With DFT (PBEsol), we obtain for CsBaF3 (space group R3c) a lowest optical phonon at the zone centre (negative if imaginary) of 52.00 cm⁻¹, a mean electronic relative permittivity of 2.292, a long-wavelength refractive index (mean over directions) of 1.514 and a birefringence (extraordinary less ordinary index) of -0.009.

With r2SCAN meta-GGA, we obtain for Lu2Sc2SiBiTe2 (space group R-3m) a density of 7.45 g/cm³, an energy above competing phases of 55 meV/atom, a cohesive energy of 4.62 eV/atom and a states at Fermi level of 0.27 per eV per atom.

With r2SCAN+rVV10, we obtain for a tetragonal W2B(001)/hexagonal MoSe2(0001) stack a shortest distance across of 2.53 Å and an interface dipole of 0.53 eV.

With r2SCAN meta-GGA, we obtain for Ca3Pr3Si4 (space group Amm2) (remark: 4f moments left out) a magnetic moment of 0.00 μB/atom.

Calculations on La2S2HF (space group P-6m2) with r2SCAN meta-GGA yield a mean electronic relative permittivity of 5.901, a long-wavelength refractive index (mean over directions) of 2.429 and a birefringence (extraordinary less ordinary index) of -0.027.

Calculations on ordered RbBr0.25Cl0.75 (space group Cmmm) with r2SCAN+rVV10 yield a formation energy of -2.20 eV/atom.

With r2SCAN meta-GGA, we obtain for La2MnPd4As3 (space group P-4m2) a quadrupole coupling size (Mn) of 11.0 MHz and a highest NQR line (Mn) of 3.31 MHz.

Calculations on Ca3PN (space group Pm-3m) with r2SCAN meta-GGA yield a field gradient Vzz (Ca) of -11.2 ×10²¹ V/m², a field gradient's asymmetry (Ca) of 0.00, a quadrupole coupling size (Ca) of 11.0 MHz, a highest NQR line (Ca) of 2.37 MHz, a field gradient Vzz (P) of 0.00 ×10²¹ V/m² and a field gradient Vzz (N) of 0.00 ×10²¹ V/m².

With r2SCAN meta-GGA, we obtain for Ba2Pd6CuSi (space group C2/m) a shear modulus of 28.3 GPa, a Young's modulus of 76.1 GPa, a Poisson ratio of 0.35, a density of 7.96 g/cm³, a hydrostatic bulk modulus of 81.3 GPa and a universal anisotropy index of 0.41.

Calculations on C9H7I2Mo (space group P-1) with r2SCAN+rVV10 yield an energy above hull of 178 meV/atom, a cohesive energy of 4.99 eV/atom, a density of 3.11 g/cm³ and a formation energy with spin-orbit coupling of -0.007 eV/atom.

With r2SCAN meta-GGA, we obtain for LuIrSi (space group Pnma) a nearest neighbours (Ir–Si) of 2.45 Å and a nearest neighbours (Lu–Si) of 2.86 Å.

Calculations on ScMo6S8 (space group R-3) with r2SCAN meta-GGA yield a reflectance (450 nm) of 41 %, a reflectance (550 nm) of 43 %, a reflectance (633 nm) of 45 % and a reflectance (650 nm) of 44 %.